Calculated properties

We ran r²SCAN on Ti2Mn2Ir2ZnAl (P-4m2) and found that its electrons per atom (filled shells, Zn 3d) is 9.9, its band centre from the Fermi level (filled shells, Zn 3d) is -7.33 eV, its electrons per atom (filled shells, Al 3p) is 2.7 and its band centre from the Fermi level (filled shells, Al 3p) is -3.64 eV. We ran r2SCAN+rVV10 on Na₃LaI₆ (C2, monoclinic) and found that its electrons per atom (filled shells, La 5d) is 1.7, its electrons per atom (filled shells, La 4f) is 0.2, its band centre from the valence band top (filled shells, La 4f) is -0.60 eV, its electrons per atom (filled shells, I 5p) is 5.5 and its band centre from the valence band top (filled shells, I 5p) is -1.00 eV. When BaYAuTe₂Se (Cmcm, orthorhombic) is calculated with r2SCAN+rVV10, the electrons per atom (filled shells, Ba 5p) is 6.0, the band centre from the valence band top (filled shells, Ba 5p) is -13.56 eV, the electrons per atom (filled shells, Y 4d) is 1.9, the electrons per atom (filled shells, Au 5d) is 9.7, the band centre from the valence band top (filled shells, Au 5d) is -4.13 eV and the electrons per atom (filled shells, Te 5s) is 1.8. We ran r²SCAN on Cu6ZnIn (Pmm2) and found that its electrons per atom (filled shells, Cu 3d) is 9.8, its band centre from the Fermi level (filled shells, Cu 3d) is -3.24 eV, its electrons per atom (filled shells, Zn 3d) is 10, its band centre from the Fermi level (filled shells, Zn 3d) is -7.61 eV, its electrons per atom (filled shells, In 5s) is 1.3 and its band centre from the Fermi level (filled shells, In 5s) is -6.70 eV. We ran r²SCAN on PtAuGa₄ (P4/mmm, tetragonal) and found that its electrons per atom (filled shells, Ga 4p) is 2.0 and its band centre from the Fermi level (filled shells, Ga 4p) is -3.98 eV. We ran r²SCAN on BiAm₃O₃ (C2/m, monoclinic) and found that its electrons per atom (filled shells, Am 5f) is 6.4, its band centre from the Fermi level (filled shells, Am 5f) is -0.80 eV, its electrons per atom (filled shells, O 2p) is 4.7 and its band centre from the Fermi level (filled shells, O 2p) is -4.62 eV. When thulium oxide selenide (P3̄m1, trigonal) is calculated with r²SCAN, the electrons per atom (filled shells, Tm 5d) is 1.3, the band centre from the valence band top (filled shells, Tm 5d) is -3.71 eV, the electrons per atom (filled shells, O 2p) is 4.9, the band centre from the valence band top (filled shells, O 2p) is -3.75 eV, the electrons per atom (filled shells, Se 4p) is 4.7 and the band centre from the valence band top (filled shells, Se 4p) is -2.04 eV. When Sc₂In₄O₉ (P3̄c1, trigonal) is calculated with r²SCAN, the electrons per atom (filled shells, Sc 3d) is 1.1, the band centre from the valence band top (filled shells, Sc 3d) is -2.28 eV, the electrons per atom (filled shells, In 5s) is 0.5, the band centre from the valence band top (filled shells, In 5s) is -4.49 eV, the electrons per atom (filled shells, In 5p) is 0.7 and the band centre from the valence band top (filled shells, In 5p) is -2.76 eV. When Sr₃Sc₂Ge₃O₁₂ garnet is calculated with r²SCAN, the electrons per atom (filled shells, O 2p) is 5.1 and the band centre from the valence band top (filled shells, O 2p) is -1.63 eV. When Mo₂Mn₃Fe (P6₃/mmc, hexagonal) is calculated with r²SCAN, the electrons per atom (filled shells, Mo 4d) is 5.4, the band centre from the Fermi level (filled shells, Mo 4d) is -2.38 eV, the electrons per atom (filled shells, Mn 3d) is 5.8, the band centre from the Fermi level (filled shells, Mn 3d) is -2.70 eV, the electrons per atom (filled shells, Fe 3d) is 6.8 and the band centre from the Fermi level (filled shells, Fe 3d) is -2.60 eV. When Cs₃PrDy₂S₆ (C2/m, monoclinic) is calculated with r2SCAN+rVV10, the electrons per atom (filled shells, Cs 5p) is 6.0, the band centre from the valence band top (filled shells, Cs 5p) is -7.91 eV, the electrons per atom (filled shells, Pr 5d) is 1.8, the electrons per atom (filled shells, Dy 5d) is 1.8, the electrons per atom (filled shells, S 3p) is 4.9 and the band centre from the valence band top (filled shells, S 3p) is -1.30 eV. When V₂W₆Mo (P3̄m1, trigonal) is calculated with r²SCAN, the electrons per atom (filled shells, V 3d) is 3.9, the band centre from the Fermi level (filled shells, V 3d) is -1.64 eV, the electrons per atom (filled shells, W 5d) is 5.0, the band centre from the Fermi level (filled shells, W 5d) is -2.81 eV, the electrons per atom (filled shells, Mo 4d) is 5.2 and the band centre from the Fermi level (filled shells, Mo 4d) is -3.02 eV. We ran r²SCAN on Pt9GaSn2 (P4/mmm) and found that its electrons per atom (filled shells, Sn 5s) is 1.4, its band centre from the Fermi level (filled shells, Sn 5s) is -8.11 eV, its electrons per atom (filled shells, Sn 5p) is 2.5 and its band centre from the Fermi level (filled shells, Sn 5p) is -5.41 eV. When MnRhVO₆ (P3̄1c, trigonal) is calculated with r2SCAN+U, the electrons per atom (filled shells, O 2p) is 4.8 and the band centre from the valence band top (filled shells, O 2p) is -3.97 eV. When Sc4CoZn (C2/c) is calculated with r²SCAN, the electrons per atom (filled shells, Sc 3d) is 1.9, the band centre from the Fermi level (filled shells, Sc 3d) is -1.36 eV, the electrons per atom (filled shells, Co 3d) is 8.0, the band centre from the Fermi level (filled shells, Co 3d) is -1.99 eV, the electrons per atom (filled shells, Zn 3d) is 9.9 and the band centre from the Fermi level (filled shells, Zn 3d) is -7.19 eV. We ran r2SCAN+rVV10 on C₈H₆O₆Pb (P1̄, triclinic) and found that its electrons per atom (filled shells, C 2p) is 2.5, its band centre from the valence band top (filled shells, C 2p) is -5.14 eV, its electrons per atom (filled shells, O 2p) is 4.7 and its band centre from the valence band top (filled shells, O 2p) is -3.81 eV. We ran r2SCAN+rVV10 on Na₃La₂PuTe₆ (C2/m, monoclinic) and found that its electrons per atom (filled shells, La 5d) is 1.8, its electrons per atom (filled shells, La 4f) is 0.2, its band centre from the valence band top (filled shells, La 4f) is -1.08 eV, its electrons per atom (filled shells, Pu 6d) is 2.1, its electrons per atom (filled shells, Pu 5f) is 5.3 and its band centre from the valence band top (filled shells, Pu 5f) is -0.57 eV. When Ba₅Tm₈Zn₄O₂₁ (I4/m, tetragonal) is calculated with r²SCAN, the electrons per atom (filled shells, Ba 5p) is 5.9, the band centre from the valence band top (filled shells, Ba 5p) is -11.07 eV, the electrons per atom (filled shells, Tm 5d) is 1.3, the band centre from the valence band top (filled shells, Tm 5d) is -2.84 eV, the electrons per atom (filled shells, Zn 3d) is 9.9 and the band centre from the valence band top (filled shells, Zn 3d) is -4.94 eV. We ran r²SCAN on BaInGa₂Ge (Imm2, orthorhombic) and found that its electrons per atom (filled shells, Ge 4p) is 3.0 and its band centre from the Fermi level (filled shells, Ge 4p) is -3.27 eV. When VSbSe (C2/m) is calculated with r2SCAN+rVV10, the electrons per atom (filled shells, V 3d) is 3.9, the band centre from the Fermi level (filled shells, V 3d) is -2.22 eV, the electrons per atom (filled shells, Sb 5s) is 1.8, the band centre from the Fermi level (filled shells, Sb 5s) is -9.20 eV, the electrons per atom (filled shells, Sb 5p) is 3.3 and the band centre from the Fermi level (filled shells, Sb 5p) is -2.93 eV. We ran r²SCAN on EuCuIn4 (Cmcm) and found that its electrons per atom (filled shells, In 5s) is 1.1, its band centre from the Fermi level (filled shells, In 5s) is -5.57 eV, its electrons per atom (filled shells, In 5p) is 2.0 and its band centre from the Fermi level (filled shells, In 5p) is -3.18 eV. When Ti₃NiIr₂ZnAl₂ (Amm2, orthorhombic) is calculated with r²SCAN, the electrons per atom (filled shells, Zn 3d) is 9.9, the band centre from the Fermi level (filled shells, Zn 3d) is -7.25 eV, the electrons per atom (filled shells, Al 3p) is 2.5 and the band centre from the Fermi level (filled shells, Al 3p) is -3.37 eV. We ran r²SCAN on Hf4FeRh3 (P4/mmm) and found that its electrons per atom (filled shells, Hf 5d) is 2.9, its band centre from the Fermi level (filled shells, Hf 5d) is -3.02 eV, its electrons per atom (filled shells, Fe 3d) is 6.9, its band centre from the Fermi level (filled shells, Fe 3d) is -1.82 eV, its electrons per atom (filled shells, Rh 4d) is 8.3 and its band centre from the Fermi level (filled shells, Rh 4d) is -3.45 eV. We ran r²SCAN on RbRh(SeO₄)₂ (R3̄, rhombohedral) and found that its electrons per atom (filled shells, Rb 4p) is 6.0, its band centre from the valence band top (filled shells, Rb 4p) is -9.15 eV, its electrons per atom (filled shells, Rh 4d) is 7.2, its band centre from the valence band top (filled shells, Rh 4d) is -2.05 eV, its electrons per atom (filled shells, Se 4p) is 1.4 and its band centre from the valence band top (filled shells, Se 4p) is -6.70 eV.